DFT results

Ca2ScSbO6 (space group P21/c), Sc vacancy, in the growth that favours it most / r2SCAN with HSE06 band edges (remark: further charges may be stable) / formation energy E$_f$ of the defect with charge +1 for a Fermi level at the top of the valence band: 4.25 eV / formation energy E$_f$ of the defect with charge 0 for a Fermi level at the top of the valence band: 5.83 eV / formation energy E$_f$ of the defect with charge -1 for a Fermi level at the top of the valence band: 7.79 eV / formation energy E$_f$ of the defect with charge -2 for a Fermi level at the top of the valence band: 8.54 eV / formation energy E$_f$ of the defect with charge -3 for a Fermi level at the top of the valence band: 10.48 eV
triclinic Ta$_2$Li$_8$O$_9$ (space group P$\bar{1}$), Mg substitutional on Li, 2i site, fractional coordinates 0.29, 0.63, 0.05, growth regime where this defect forms most readily / r2SCAN with HSE06 band edges (remark: further charges may be stable) / formation energy E$_f$ of the defect with charge +1 for a Fermi level at the top of the valence band: -3.98 eV / formation energy E$_f$ of the defect with charge 0 for a Fermi level at the top of the valence band: 0.79 eV